DFT results

Crystal & Symmetry & Theory & Remark & Result \\
\hline
Rb2CuAuCl6 & I4/mmm & DFT (r2SCAN) & - & unit-cell volume (20 atoms) 532.3 Å³ \\
rhombohedral In$_2$Al$_2$BN$_5$ & R3m & DFT (PBE) & - & unit cell volume (hexagonal axes) 353.7 Å³; number of atoms in the cell 30; volume per atom 11.79 Å³ \\
BaZnGa2In & I-4m2 & DFT (PBEsol) & - & unit-cell volume 229.7 Å³; number of atoms in the cell 10 \\
hexagonal MoTaS$_2$Se$_2$ & P$\bar{6}$m2 & r²SCAN+D3(BJ) & - & volume of the unit cell 119.6 Å³; number of formula units Z 1 \\
monoclinic ordered LaIn$_{0.5}$Al$_{0.5}$O$_3$ & P2$_1$/c & r²SCANh & - & unit cell volume 248.2 Å³; number of atoms in the cell 20 \\
tetragonal ZrVN$_2$ & P4/mmm & DFT (PBE) & not the ground state & cell volume 43.16 Å³; number of atoms in the cell 4 \\
triclinic Cu$_3$As$_2$O$_8$ & P$\bar{1}$ & hybrid DFT (HSE06) & not the ground state & volume of the conventional unit cell (Z = 1) 159.5 Å³; volume per atom 12.27 Å³ \\
hexagonal scandium & P6$_3$/mmc & DFT (r2SCAN) & - & unit cell volume (4 atoms) 100.1 Å³ \\
orthorhombic ZrSe$_5$ & Cmcm & rVV10 & - & unit-cell volume (Z = 4) 650.9 Å³ \\
rhombohedral dimolybdenum trioxide & R$\bar{3}$c & DFT (r2SCAN) & - & cell volume V (hexagonal axes, Z = 6) 313.5 Å³ \\
monoclinic Ni$_3$PdAu$_3$In$_2$ & Cm & MACE-MPA-0 (machine-learned potential) & - & volume of the conventional unit cell 284.6 Å³; number of atoms in the cell 18 \\
rhombohedral Be$_2$Zn$_3$S$_2$Se$_3$ & R3m & SOGGA & - & unit-cell volume (hexagonal axes) 563.9 Å³; number of atoms in the cell 30 \\